{"formula": "ZrSiS", "sg": "P4/nmm", "xc": "DFT (r2SCAN)", "phonon entropy at 50 K [J/(mol K)]": 2.1, "phonon entropy at 100 K [J/(mol K)]": 13.5, "phonon entropy at 200 K [J/(mol K)]": 43.5, "phonon entropy at 298 K [J/(mol K)]": 68.1, "phonon entropy at 600 K [J/(mol K)]": 116.7, "phonon entropy at 1000 K [J/(mol K)]": 154.2}
{"formula": "Sc4PtAu3", "sg": "Pmm2", "xc": "DFT (r2SCAN)", "energy above the ground-state hull [meV per atom]": 4, "cohesive energy of the solid [eV/atom]": 4.98, "total DOS at the Fermi energy [per eV per atom]": 0.75, "unenhanced Sommerfeld coefficient γ [mJ/(mol K²)]": 14.16, "density [g/cm³]": 10.22, "formation energy per atom including spin-orbit coupling [eV/atom]": -1.001}
{"formula": "Mn6CN2", "sg": "P-31m", "case": "at 10 GPa", "xc": "PBEsol+DMFT", "linear specific heat coefficient γ [mJ/(mol K²)]": 102.33}
{"formula": "strontium calcium tungsten oxide SrCaW2O8", "sg": "I-4m2", "xc": "DFT (r2SCAN)", "heat capacity at 50 K and constant volume [J/(mol K)]": 62, "heat capacity at 100 K and constant volume [J/(mol K)]": 128, "heat capacity at 200 K and constant volume [J/(mol K)]": 196, "heat capacity at 298 K and constant volume [J/(mol K)]": 229, "heat capacity at 600 K and constant volume [J/(mol K)]": 274, "heat capacity at 1000 K and constant volume [J/(mol K)]": 289}
{"formula": "RuBiPb", "sg": "Fdd2", "xc": "PBEsol+DMFT", "linear specific heat coefficient γ [mJ/(mol K²)]": 6.909}
{"formula": "W2Nb2C3", "sg": "C2/m", "case": "on the lattice of Ta2Nb2C3", "xc": "PBEsol+DMFT", "linear specific heat coefficient γ [mJ/(mol K²)]": 6.881}
{"formula": "HfTiFeRu", "sg": "P4mm", "xc": "DFT (r2SCAN)", "energy above the ground-state hull [meV per atom]": 67, "cohesive energy of the solid [eV/atom]": 5.98, "total DOS at the Fermi energy [per eV per atom]": 0.28, "unenhanced Sommerfeld coefficient γ [mJ/(mol K²)]": 2.60, "density [g/cm³]": 10.6, "formation energy per atom including spin-orbit coupling [eV/atom]": -0.485}
{"formula": "strontium calcium telluride SrCa4Te5", "sg": "I4/mmm", "xc": "r2SCAN+rVV10", "heat capacity at 50 K and constant volume [J/(mol K)]": 111, "heat capacity at 100 K and constant volume [J/(mol K)]": 193, "heat capacity at 200 K and constant volume [J/(mol K)]": 233, "heat capacity at 298 K and constant volume [J/(mol K)]": 242, "heat capacity at 600 K and constant volume [J/(mol K)]": 247, "heat capacity at 1000 K and constant volume [J/(mol K)]": 249}
{"formula": "strontium lanthanum oxide Sr2La2O5", "sg": "Cmce", "xc": "DFT (r2SCAN)", "heat capacity at 50 K and constant volume [J/(mol K)]": 46.8, "heat capacity at 100 K and constant volume [J/(mol K)]": 110.7, "heat capacity at 200 K and constant volume [J/(mol K)]": 174.6, "heat capacity at 298 K and constant volume [J/(mol K)]": 198.0, "heat capacity at 600 K and constant volume [J/(mol K)]": 216.9, "heat capacity at 1000 K and constant volume [J/(mol K)]": 221.4}
{"formula": "La8CoNi2", "sg": "C2/m", "xc": "DFT (r2SCAN)", "energy above the ground-state hull [meV per atom]": 39, "cohesive energy of the solid [eV/atom]": 4.24, "total DOS at the Fermi energy [per eV per atom]": 0.92, "unenhanced Sommerfeld coefficient γ [mJ/(mol K²)]": 23.8, "density [g/cm³]": 6.28}
{"formula": "intermetallic Pt5NiAu4", "sg": "P4/mmm", "xc": "PBEsol+DMFT", "linear specific heat coefficient γ [mJ/(mol K²)]": 40.21}
{"formula": "CuInNO", "sg": "Pmc21", "xc": "PBEsol+DMFT", "linear specific heat coefficient γ [mJ/(mol K²)]": 4.656}
{"formula": "(100)-oriented intermetallic SrRh2Zn2 surface", "sg": "I4/mmm", "case": "8.5 Å thin film", "xc": "PBEsol+DMFT", "linear specific heat coefficient γ [mJ/(mol K²)]": 3.940}
{"formula": "vanadium arsenide VAs", "sg": "Cmcm", "xc": "DFT (r2SCAN)", "heat capacity at 50 K and constant volume [J/(mol K)]": 8.0, "heat capacity at 100 K and constant volume [J/(mol K)]": 25.8, "heat capacity at 200 K and constant volume [J/(mol K)]": 41.2, "heat capacity at 298 K and constant volume [J/(mol K)]": 45.6, "heat capacity at 600 K and constant volume [J/(mol K)]": 48.8, "heat capacity at 1000 K and constant volume [J/(mol K)]": 49.4}
{"formula": "BaSrCu4O4", "sg": "I-4m2", "xc": "DFT-PBEsol", "mean electronic dielectric constant ε∞": 6.171, "αV/3 (300 K) [ppm/K]": 14.51, "α⊥c(300 K) [ppm/K]": 34.77, "linear thermal expansivity along c at 300 K [ppm/K]": -25.99, "Grüneisen parameter at 300 K": 1.378, "Cp(300 K) [J/(mol K)]": 217.7}
{"formula": "nickel aluminum phosphide NiAlP", "sg": "F-43m", "case": "(110) surface plane, 7.7 Å thin film", "xc": "PBEsol+DMFT", "linear specific heat coefficient γ [mJ/(mol K²)]": 1.743}
{"formula": "intermetallic Ni2Sn3", "case": "film with its surfaces parallel to the (0001) planes, ≈12-Å-thick layer", "xc": "PBEsol+DMFT", "linear specific heat coefficient γ [mJ/(mol K²)]": 6.060}
{"formula": "YbGe(PO4)2", "sg": "C2/c", "xc": "DFT (r2SCAN)", "energy above the ground-state hull [meV per atom]": 80, "cohesive energy of the solid [eV/atom]": 5.44, "total DOS at the Fermi energy [per eV per atom]": 0.17, "unenhanced Sommerfeld coefficient γ [mJ/(mol K²)]": 4.7, "density [g/cm³]": 5.17, "formation energy per atom including spin-orbit coupling [eV/atom]": -2.478}
{"formula": "CmTiO4", "sg": "P2/c", "xc": "DFT (r2SCAN)", "energy above the ground-state hull [meV per atom]": 104, "cohesive energy of the solid [eV/atom]": 6.42, "total DOS at the Fermi energy [per eV per atom]": 0.34, "unenhanced Sommerfeld coefficient γ [×10⁻⁴ k_B/K per atom]": 0.96, "density [g/cm³]": 8.24, "net magnetic moment [μB per formula unit]": 6}
{"formula": "MgGaBi", "sg": "Pnma", "xc": "r2SCAN+rVV10", "energy above the ground-state hull [meV per atom]": 140, "cohesive energy of the solid [eV/atom]": 2.50, "total DOS at the Fermi energy [per eV per atom]": 0.17, "unenhanced Sommerfeld coefficient γ [mJ/(mol K²)]": 1.17, "density [g/cm³]": 6.60, "formation energy per atom including spin-orbit coupling [eV/atom]": -0.009}
{"formula": "lithium calcium yttrium fluoride Li2CaYF8", "sg": "I-4", "xc": "DFT (r2SCAN)", "energy above the ground-state hull [meV per atom]": 79, "cohesive energy of the solid [eV/atom]": 4.91, "total DOS at the Fermi energy [per eV per atom]": 0.86, "unenhanced Sommerfeld coefficient γ [mJ/(mol K²)]": 24.2, "density [g/cm³]": 3.36}
{"formula": "intermetallic Sc16PtCu32Ga15", "sg": "Im-3m", "xc": "r2SCAN, harmonic, at constant volume", "lattice specific heat at 298 K in the harmonic approximation (r2SCAN) [J/(mol K)]": 1510}
{"formula": "icosahedral boron arsenide (B6As)", "xc": "r2SCAN, quasi-harmonic to first order, at constant pressure, with the electrons' part, if any", "r2SCAN isobaric heat capacity at 300 K [J/(mol K)]": 86.8}
{"formula": "intermetallic NbPt2Cu", "sg": "I4/mmm", "xc": "DFT (r2SCAN)", "energy above the ground-state hull [meV per atom]": 26, "cohesive energy of the solid [eV/atom]": 6.00, "total DOS at the Fermi energy [per eV per atom]": 0.41, "unenhanced Sommerfeld coefficient γ [mJ/(mol K²)]": 3.84, "density [g/cm³]": 15.3, "formation energy per atom including spin-orbit coupling [eV/atom]": -0.567}